Simulation summary

KGeCl3 (R-3)
functional: r²SCAN+rVV10
conventional cell volume (hexagonal axes): 896.4 Å³
number of atoms in the cell: 30

In₂W₂O₅ (P1̄)
functional: DFT (r2SCAN)
cell volume V: 580.0 Å³
number of atoms in the cell: 36